Calculated properties

Pt6TiY in #123 / MACE-MPA-0 (machine-learned potential) / atomic volume: 16.5 Å³ per atom
Cd10Mg4SiTe16 in #121, silver interstitial / r²SCAN+rVV10 / volume change on inserting one Ag atom: 31.2 Å³
ZrS3 in P21/m, -1% uniaxial strain along [100] / DFT (r2SCAN) / computed band-gap energy: 1.43 eV; vs observed: unstrained ZrS3 (monoclinic, P21/m): optical gap 2.17 eV (single crystal, optical transmission)
BaSb2Sr in #189 / r²SCAN+rVV10 / computed band-gap energy: 0.34 eV
HIrSSe in #156 / r²SCAN+rVV10 shifted to the HSE06 gap / long-wavelength refractive index: 2.96 / high-frequency dielectric constant: 8.79 / n at 589 nm: 3.30 / long-wavelength Δn: 0.447 / birefringence value (Δn) at λ = 589 nm: 0.541 / photon energy at which the direct absorption coefficient reaches 1 μm⁻¹: 2.62 eV
diamond cubic Si in Fd-3m, S on Si's site next to interstitial C / hybrid DFT (HSE06) (remark: S_Si–C_i can rearrange into a lower defect; shallow levels aren't counted) / upper limit of the stable charge-state range: 1 e
As2SbY3 in #164 / r²SCAN+rVV10 / antimony electric field gradient (V_zz): -0.39 ×10²¹ V/m² / η_Q(Sb): 0.00 / Sb quadrupolar coupling constant C_Q (absolute value): 5.08 MHz / highest nuclear quadrupole resonance frequency of antimony: 1.52 MHz / arsenic electric field gradient (V_zz): -0.62 ×10²¹ V/m² / η_Q(As): 0.00
an amorphous solid of 70.1% TeO2, 24.9% WO3, 5.0% ZrO2 by moles / r²SCAN+rVV10 (remark: a learned potential made the glass; this method failed its lab check; its conductivities tend to be low) / thermal conductivity (Allen-Feldman, 300 K): 0.537 W/(m K) / thermal diffusivity D at T = 300 K: 0.256 mm²/s
spinel Li2Mn3O8Zn / r²SCAN+U / Mn–O nearest-neighbor distance: 1.84 Å / Zn–O nearest-neighbor distance: 1.94 Å / Li–O nearest-neighbor distance: 1.95 Å
Rb4BiPa3O12 in Im-3m / DFT (r2SCAN) / protactinium 6d occupation number per atom: 1.7 / Pa 6d-band center vs. VBM (occupied states): -2.52 eV / protactinium 5f occupation number per atom: 1.5 / Pa 5f-band center vs. VBM (occupied states): -1.42 eV / oxygen 2p occupation number per atom: 4.8 / O 2p-band center vs. VBM (occupied states): -1.47 eV
GdKMnS3 in #63 / r²SCAN+rVV10 / computed band-gap energy: 1.97 eV
Ag2GeS4Sr in #31, ε_biax = +3% in the (100) plane, all other strains zero / DFT (r2SCAN) / effective mass of electrons: 0.23 m_e
hcp Ag in P63/mmc, +4.5% shear strain between [0001] and [11-20] / DFT (PBEsol) / lowest optical-branch frequency at the BZ center (negative for an imaginary mode): 65.65 cm^-1
TeSe2 in P2 / r²SCAN+rVV10 / average volume of tellurium atoms by Bader partitioning: 32.5 Å³ / average volume of selenium atoms by Bader partitioning: 27.6 Å³
4H-silicon carbide in #186, carbon self-interstitial / DFT (r2SCAN) / trap level E_t − E_v (2+/+): 0.63 eV / trap level E_t − E_v (+/0): 1.15 eV / trap level E_t − E_v (0/−): 2.18 eV / trap level E_t − E_v (−/2−): 2.41 eV
Cd2SeTe(001) contacted by CoGa / DFT (r2SCAN) / specific interface energy γ_i: 0.85 J m-2